DFT results

## hexagonal TiNb$_3$S$_6$ in #182
DFT (PBE) results
ρ$_{calc}$: 4.74 g cm⁻³
ΔE vs. competing phases: -18 meV atom⁻¹
cohesive energy E$_c$: 5.74 eV per atom
electronic density of states at the Fermi level N(E$_F$): 0.51 per eV per atom

## CsFeF3 in C2/m
r2SCAN+U results
ρ$_{calc}$: 4.88 g cm⁻³
ΔE vs. competing phases: -14 meV atom⁻¹

## fluorite europous fluoride
DFT (r2SCAN) results
ρ$_{calc}$: 6.44 g cm⁻³
cohesive energy E$_c$: 5.40 eV per atom
measured: density 6.495 g/cm³ (293 K)

## triclinic Mn$_3$O$_5$ in #2
r2SCAN+U results
ρ$_{calc}$: 4.73 g cm⁻³
ΔE vs. competing phases: 17 meV atom⁻¹

## tetragonal LiScO$_2$ (lithium scandium oxide) in #141
DFT (r2SCAN) results
ρ$_{calc}$: 3.44 g cm⁻³
ΔE vs. competing phases: -67 meV atom⁻¹
cohesive energy E$_c$: 6.07 eV per atom

## tetragonal Cu$_2$ZnCl$_4$ in #121
r2SCAN+rVV10 results
ρ$_{calc}$: 3.80 g cm⁻³
ΔE vs. competing phases: 29 meV atom⁻¹
cohesive energy E$_c$: 3.11 eV per atom

## tetragonal SrSiN$_2$ in #122
r2SCAN+rVV10 results
ρ$_{calc}$: 4.58 g cm⁻³
ΔE vs. competing phases: 52 meV atom⁻¹
cohesive energy E$_c$: 5.49 eV per atom

## monoclinic Mg(SCN)$_2$ (magnesium dithiocyanate) in #6
DFT (r2SCAN) results
ρ$_{calc}$: 1.92 g cm⁻³
ΔE vs. competing phases: 268 meV atom⁻¹
cohesive energy E$_c$: 4.85 eV per atom

## trigonal Cs$_2$PtC$_2$ in #164
DFT (r2SCAN) results
ρ$_{calc}$: 5.51 g cm⁻³
cohesive energy E$_c$: 4.63 eV per atom

## hexagonal CsRh$_3$S$_4$ in #191
r2SCAN+rVV10 results
ρ$_{calc}$: 4.86 g cm⁻³
ΔE vs. competing phases: 146 meV atom⁻¹
cohesive energy E$_c$: 4.43 eV per atom
electronic density of states at the Fermi level N(E$_F$): 0.33 per eV per atom

## tetragonal MgCoN in #131
DFT (r2SCAN) results
ρ$_{calc}$: 4.42 g cm⁻³
ΔE vs. competing phases: 188 meV atom⁻¹
cohesive energy E$_c$: 4.07 eV per atom
electronic density of states at the Fermi level N(E$_F$): 0.23 per eV per atom

## monoclinic AgO (argentic oxide) in #14
DFT (r2SCAN) results
ρ$_{calc}$: 7.60 g cm⁻³
ΔE vs. competing phases: -36 meV atom⁻¹
cohesive energy E$_c$: 3.01 eV per atom
measured: density 7.5 g/cm³ (298 K)

## orthorhombic Si$_4$H in #64
DFT (PBE) results
ρ$_{calc}$: 1.93 g cm⁻³
ΔE vs. competing phases: 17 meV atom⁻¹
cohesive energy E$_c$: 4.08 eV per atom

## hexagonal LiRhSi in #194
DFT (r2SCAN) results
ρ$_{calc}$: 5.97 g cm⁻³
cohesive energy E$_c$: 4.52 eV per atom
electronic density of states at the Fermi level N(E$_F$): 0.44 per eV per atom

## orthorhombic GdAu in #63
DFT (r2SCAN) results
ρ$_{calc}$: 12.02 g cm⁻³
ΔE vs. competing phases: -82 meV atom⁻¹
cohesive energy E$_c$: 4.61 eV per atom
electronic density of states at the Fermi level N(E$_F$): 0.62 per eV per atom

## CdF3 in Im-3
DFT (PBE) results
ρ$_{calc}$: 3.77 g cm⁻³
ΔE vs. competing phases: 116 meV atom⁻¹
cohesive energy E$_c$: 2.57 eV per atom
electronic density of states at the Fermi level N(E$_F$): 0.41 per eV per atom

## Ca3Mg4Si4 in Immm
DFT (r2SCAN) results
ρ$_{calc}$: 2.27 g cm⁻³
ΔE vs. competing phases: 16 meV atom⁻¹
cohesive energy E$_c$: 3.31 eV per atom
electronic density of states at the Fermi level N(E$_F$): 0.11 per eV per atom

## orthorhombic Cr$_3$Pt in #63
DFT (r2SCAN) results
ρ$_{calc}$: 10.20 g cm⁻³
ΔE vs. competing phases: 118 meV atom⁻¹
cohesive energy E$_c$: 4.16 eV per atom
electronic density of states at the Fermi level N(E$_F$): 0.80 per eV per atom

## trigonal Pr$_{10}$Si$_6$O$_{22}$(CN)N$_3$ in #143
DFT (r2SCAN) results
ρ$_{calc}$: 5.64 g cm⁻³

## tetragonal KCo$_4$O$_8$ in #87
DFT (r2SCAN) results
ρ$_{calc}$: 5.31 g cm⁻³
cohesive energy E$_c$: 4.63 eV per atom
electronic density of states at the Fermi level N(E$_F$): 0.173 per eV per atom

## tetragonal ThAsTe in #129
DFT (r2SCAN) results
ρ$_{calc}$: 8.68 g cm⁻³
ΔE vs. competing phases: 11 meV atom⁻¹
cohesive energy E$_c$: 5.05 eV per atom
electronic density of states at the Fermi level N(E$_F$): 0.22 per eV per atom

## monoclinic Rb$_5$Sc$_3$Sb$_2$Se$_{10}$ in #12
r2SCAN+rVV10 results
ρ$_{calc}$: 4.66 g cm⁻³
ΔE vs. competing phases: 21 meV atom⁻¹
cohesive energy E$_c$: 3.90 eV per atom

## cubic Ba$_2$VMoO$_6$ in #225
DFT (r2SCAN) results
ρ$_{calc}$: 6.64 g cm⁻³
cohesive energy E$_c$: 5.98 eV per atom
electronic density of states at the Fermi level N(E$_F$): 0.145 per eV per atom

## hexagonal NiH$_3$AsO$_6$ in #173
r2SCAN+rVV10 results
ρ$_{calc}$: 4.19 g cm⁻³
ΔE vs. competing phases: 66 meV atom⁻¹
cohesive energy E$_c$: 3.99 eV per atom

## hexagonal Lu$_6$MnSn$_2$ in #189
DFT (r2SCAN) results
ρ$_{calc}$: 9.51 g cm⁻³
ΔE vs. competing phases: 20 meV atom⁻¹
cohesive energy E$_c$: 4.41 eV per atom
electronic density of states at the Fermi level N(E$_F$): 0.54 per eV per atom

## rhombohedral NiPt in #166
DFT (PBE) results
ρ$_{calc}$: 15.51 g cm⁻³
ΔE vs. competing phases: 38 meV atom⁻¹
cohesive energy E$_c$: 5.20 eV per atom
electronic density of states at the Fermi level N(E$_F$): 1.52 per eV per atom

## tetragonal BiSbTe in #129
r2SCAN+rVV10 results
ρ$_{calc}$: 7.55 g cm⁻³
ΔE vs. competing phases: 70 meV atom⁻¹
cohesive energy E$_c$: 2.70 eV per atom
electronic density of states at the Fermi level N(E$_F$): 0.18 per eV per atom

## tetragonal CoTi$_4$Te$_4$ in #87
DFT (PBEsol) results
ρ$_{calc}$: 6.94 g cm⁻³
electronic density of states at the Fermi level N(E$_F$): 0.80 per eV per atom

## rhombohedral Ce$_2$MnFe$_3$ in #166
DFT (r2SCAN) results
ρ$_{calc}$: 8.24 g cm⁻³
ΔE vs. competing phases: 48 meV atom⁻¹
cohesive energy E$_c$: 4.15 eV per atom
electronic density of states at the Fermi level N(E$_F$): 1.35 per eV per atom

## Na2AuAs in Cmcm
DFT (r2SCAN) results
ρ$_{calc}$: 5.88 g cm⁻³
ΔE vs. competing phases: -78 meV atom⁻¹
cohesive energy E$_c$: 2.70 eV per atom

## scheelite-type calcium molybdenum oxide
DFT (PBEsol) results
ρ$_{calc}$: 4.34 g cm⁻³
measured: density 4.34 g/cm³ (powellite, average specific gravity of natural samples)

## orthorhombic KBCl$_4$ (potassium tetrachloroborate) in #36
DFT (PBE) results
ρ$_{calc}$: 1.70 g cm⁻³
ΔE vs. competing phases: 4 meV atom⁻¹
cohesive energy E$_c$: 3.51 eV per atom